r2SCAN meta-GGA predicts that the (010) surface of Mg3IrCu (space group Cmcm) (16.4 Å film) has a work function of 2.98 eV.
r2SCAN meta-GGA gives hexagonal ordered LaCuSb0.5P0.5 (space group P-6m2, #187) (in the La2Pt2SbP lattice) (remark: doubtful) a phonon-limited resistivity at 300 K of 173.3 μΩ cm.
r2SCAN with HSE06 band edges predicts that N on O's site in rhombohedral YOF (space group R-3m) has a zero phonon line (electron capture at charge 0) of 4.13 eV, a relaxation energy (electron capture at charge 0) of 1.23 eV, a mean phonon energy (electron capture at charge 0) of 49 meV, a lower bound on the Huang Rhys factor (electron capture at charge 0) of 25.0, a classical barrier to nonradiative capture (electron capture at charge 0) of 1.71 eV and an emission peak if radiative (electron capture at charge 0) of 2.90 eV.
HSE06 hybrid DFT predicts that monoclinic BiInS2 (space group P21/m, #11) has a theoretical band gap of 0.00 eV.